First-principles data

CaCd2As2 in P-3m1 was studied in r2SCAN + SOC (remark: The undoped crystal's own electrons and holes change the coefficient by 10 μV/K or more up to 10¹⁸ per cm³ at 900 K, and the second set's often at heavier doping and lower temperature too. Those values hang on the gap, and on giving electrons and holes the same relaxation time. r2SCAN usually makes a gap too narrow. HSE06 gives these bands a gap of 0.87 eV), where its intrinsic thermopower at 600 K with a scattering rate proportional to the density of states equals -565 μV/K and its intrinsic thermopower at 900 K with a scattering rate proportional to the density of states equals -380 μV/K.

Ba₃SrCa₂Te₆ in C2/m was studied in HSE06 + SOC, where its intrinsic thermopower at 900 K with a scattering rate proportional to the density of states equals -149 μV/K.

Within r2SCAN + SOC, Ba₅SrTe₆ in C2/m is found to have an intrinsic thermopower at 900 K with a scattering rate proportional to the density of states of -361 μV/K.

Within r2SCAN + SOC, TaCoSi in Pnma (remark: The undoped crystal's own electrons and holes change the coefficient by 10 μV/K or more up to 10²¹ per cm³ at 300 K, up to 10²¹ at 600 K and up to 10²¹ at 900 K, and the second set's often at heavier doping and lower temperature too. Those values, of which some even have their sign reversed, hang on the overlap, and on giving electrons and holes the same relaxation time. HSE06 gives these bands no gap) is found to have an intrinsic thermopower at 300 K with a scattering rate proportional to the density of states of -34 μV/K, an intrinsic thermopower at 600 K with a scattering rate proportional to the density of states of -39 μV/K and an intrinsic thermopower at 900 K with a scattering rate proportional to the density of states of -31 μV/K.

Au4SnP10 in R3m was studied in HSE06 + SOC, where its intrinsic thermopower at 300 K with a scattering rate proportional to the density of states equals -23 μV/K, its intrinsic thermopower at 600 K with a scattering rate proportional to the density of states equals -45 μV/K and its intrinsic thermopower at 900 K with a scattering rate proportional to the density of states equals -50 μV/K.

Within HSE06 + SOC, Sr₃Co(CN)₃ in P6₃/m is found to have an intrinsic thermopower at 900 K with a scattering rate proportional to the density of states of -920 μV/K.

AsSe2 in C2/m was studied in r2SCAN + SOC (remark: The undoped crystal's own electrons and holes change the coefficient by 10 μV/K or more up to 10¹⁹ per cm³ at 900 K, and the second set's often at heavier doping and lower temperature too. Those values hang on the gap, and on giving electrons and holes the same relaxation time. r2SCAN usually makes a gap too narrow. HSE06 gives these bands a gap of 1.08 eV), where its intrinsic thermopower at 600 K with a scattering rate proportional to the density of states equals -559 μV/K and its intrinsic thermopower at 900 K with a scattering rate proportional to the density of states equals -359 μV/K.

CdGa₄As₄Se in R3m was studied in r2SCAN + SOC (remark: The undoped crystal's own electrons and holes change the coefficient by 10 μV/K or more up to 10¹⁸ per cm³ at 900 K, and the second set's often at heavier doping and lower temperature too. Those values hang on the gap, and on giving electrons and holes the same relaxation time. r2SCAN usually makes a gap too narrow. HSE06 gives these bands a gap of 1.04 eV), where its intrinsic thermopower at 600 K with a scattering rate proportional to the density of states equals -529 μV/K and its intrinsic thermopower at 900 K with a scattering rate proportional to the density of states equals -343 μV/K.